r²SCAN run on KLaPdO₃ (space group #12) finished: clamped-ion dielectric permittivity ε(∞) = 5.15, ionic dielectric constant = 8.55, optical index n = 2.27, linear birefringence = 0.539, normal-incidence reflectance below the band gap = 0.151, electronic polarizability αe = 13.3 Å³ per formula unit
r²SCAN run on CuInGeS4 (space group I-4) finished: clamped-ion dielectric permittivity ε(∞) = 6.66, ionic dielectric constant = 2.78, optical index n = 2.58, linear birefringence = 0.019, normal-incidence reflectance below the band gap = 0.195, electronic polarizability αe = 24.5 Å³ per formula unit
r²SCAN run on CaLa4Si3O13 (space group P63) finished: clamped-ion dielectric permittivity ε(∞) = 3.54, ionic dielectric constant = 13.7, optical index n = 1.88, linear birefringence = 0.021, normal-incidence reflectance below the band gap = 0.093, electronic polarizability αe = 31.5 Å³ per formula unit; vs experiment: CaLa4Si3O13 (P63/m): refractive index 1.857 (single crystal, in the basal plane, Nd-doped laser crystal)
r²SCAN run on Li₃RhH₄ (space group #63) finished: clamped-ion dielectric permittivity ε(∞) = 13.6, ionic dielectric constant = 6.52, optical index n = 3.69, linear birefringence = 3.432, normal-incidence reflectance below the band gap = 0.329, electronic polarizability αe = 14.1 Å³ per formula unit
HSE run on Ba3ZnTiWO9 (space group P3m1) finished: clamped-ion dielectric permittivity ε(∞) = 4.42, lowest Γ-point optical vibrational wavenumber = 91 cm-1, maximum phonon frequency ω_max at Γ (with NAC) = 826 cm-1
r²SCAN run on RbCu2VS4 (space group Ama2) finished: clamped-ion dielectric permittivity ε(∞) = 5.40, ionic dielectric constant = 2.83, optical index n = 2.32, linear birefringence = 0.334, normal-incidence reflectance below the band gap = 0.159, electronic polarizability αe = 26.1 Å³ per formula unit
r²SCAN run on LiBaBO₃ (space group #14) finished: clamped-ion dielectric permittivity ε(∞) = 3.04, ionic dielectric constant = 7.69, optical index n = 1.74, linear birefringence = 0.085, normal-incidence reflectance below the band gap = 0.073, electronic polarizability αe = 7.30 Å³ per formula unit
r²SCAN and HSE06 run on Sr5Ru4O15 (space group P-3c1) finished: clamped-ion dielectric permittivity ε(∞) = 6.32, ionic dielectric constant = 17.8, optical index n = 2.51, linear birefringence = 0.152, normal-incidence reflectance below the band gap = 0.186, electronic polarizability αe = 45.9 Å³ per formula unit
HSE run on TaTeO5 (space group P1) finished: clamped-ion dielectric permittivity ε(∞) = 4.78, optical index n = 2.19, linear birefringence = 0.211, normal-incidence reflectance below the band gap = 0.139, electronic polarizability αe = 11.6 Å³ per formula unit
r²SCAN run on MgAs₄ (space group #92) finished: clamped-ion dielectric permittivity ε(∞) = 11.2, ionic dielectric constant = 3.24, optical index n = 3.35, linear birefringence = 0.096, normal-incidence reflectance below the band gap = 0.292, electronic polarizability αe = 21.7 Å³ per formula unit
HSE run on BaTi₃(BO₃)₄ (space group #5) finished: clamped-ion dielectric permittivity ε(∞) = 3.86, optical index n = 1.96, linear birefringence = 0.090, normal-incidence reflectance below the band gap = 0.106, electronic polarizability αe = 25.3 Å³ per formula unit
LDA run on cubic double perovskite Ba₂ZnWO₆ finished: clamped-ion dielectric permittivity ε(∞) = 5.02
HSE run on Zn2Al3CrO8 (space group R-3m) finished: clamped-ion dielectric permittivity ε(∞) = 3.45, optical index n = 1.86, linear birefringence = 0.055, normal-incidence reflectance below the band gap = 0.090, electronic polarizability αe = 14.5 Å³ per formula unit
r²SCAN run on InGaF4 (space group C2/c) finished: clamped-ion dielectric permittivity ε(∞) = 3.43, optical index n = 1.85, linear birefringence = 0.228, normal-incidence reflectance below the band gap = 0.089, electronic polarizability αe = 9.12 Å³ per formula unit, highest longitudinal-optic (LO) polar mode frequency = 597 cm-1
HSE run on La₂O₃ (space group #167) finished: clamped-ion dielectric permittivity ε(∞) = 3.92, optical index n = 1.98, linear birefringence = 0.045, normal-incidence reflectance below the band gap = 0.108, electronic polarizability αe = 10.4 Å³ per formula unit; vs experiment: La2O3 (P-3m1): electronic permittivity 4 (from refractive index squared); La2O3 (phase not stated): refractive index 1.88 (at 525 nm, approximate, for 500-550 nm)
HSE run on SrTiF₆ (space group #225) finished: clamped-ion dielectric permittivity ε(∞) = 1.91, optical index n = 1.38, linear birefringence = 0.000, normal-incidence reflectance below the band gap = 0.026, electronic polarizability αe = 8.72 Å³ per formula unit